Computed values

With r²SCAN+rVV10, we obtain for Li3VS4 (I-42m) a mass per unit volume of 2.05 g/cc, a formation energy ΔE$_{cp}$ relative to the most competing phases of 29 meV per atom and an atomization energy per atom of 3.99 eV atom⁻¹.
With r2SCAN, we obtain for NaLiThN$_{2}$ (P3m1, trigonal) a calculated minimum vertical gap between the valence and conduction bands of 2.88 eV.
With r2SCAN, we obtain for KAu$_{4}$Sn$_{2}$ (I$\bar{4}$c2, tetragonal) a net magnetization of 0.0 μB/atom.
Calculations on orthorhombic InS with r²SCAN, averaged at 300 K yield an average hole effective mass of 0.41 m_0.
With mBJ, we obtain for alpha-B (R-3m) (at 2.5 GPa) a calculated band-gap energy of 1.6 eV. As measured, B (phase not stated) at ambient pressure has a band gap of 1.5 eV (300 K).
With PBEsol, we obtain for NbAsP (Cm, monoclinic) a polycrystalline transverse sound velocity of 3.970 km/s and a θ$_{D}$ from the mean sound velocity of 512.2 K.
Calculations on Cu$_{2}$Zn$_{2}$Al$_{4}$Te$_{9}$ (C2, monoclinic) with r²SCAN+rVV10 yield a formation energy ΔE$_{cp}$ relative to the most competing phases of 7 meV per atom.
Calculations on the (111) surface of L12 Fe3Ni (Pm-3m) (4.0 Å film) with vdW-DF yield an E$_{vac}$ − E$_{F}$ of 4.6 eV.
Calculations on Tl3PS6 (C2) with r2SCAN yield a calculated minimum vertical gap between the valence and conduction bands of 1.75 eV.
Calculations on CuGa$_{2}$PN$_{4}$ (I$\bar{4}$, tetragonal) with r²SCANh yield a formation energy ΔE$_{cp}$ relative to the most competing phases of 31 meV per atom.
With optB86b-vdW, we obtain for NaOs$_{2}$O$_{2}$Br$_{6}$ (Immm, orthorhombic) a mass per unit volume of 5.98 g/cc, a formation energy ΔE$_{cp}$ relative to the most competing phases of -5 meV per atom and an electronic density of states at the Fermi level N(E$_{F}$) of 0.61 per eV per atom.
Calculations on LiBeBN$_{2}$ (Cm, monoclinic) with r2SCAN yield a formation enthalpy of -1.1 eV atom⁻¹.
With r²SCAN+U, we obtain for V3Tc2F15 (P1) a volume of 13 Å^3/atom.
With SevenNet-l3i5 (machine-learned potential), we obtain for Mo$_{2}$CGe (P$\bar{6}$m2, hexagonal) a wavenumber of the lowest-lying optical phonon at the Brillouin zone centre (negative if imaginary) of 112.4 cm^-1.
Calculations on BiScGeTe$_{4}$ (P2$_{1}$/m, monoclinic) with r²SCAN+rVV10 yield a net magnetization of 0.0 μB/atom.
Calculations on BeFe$_{2}$O$_{4}$ (Fd$\bar{3}$m, cubic) with r²SCAN+U yield a formation enthalpy of -1.9 eV atom⁻¹.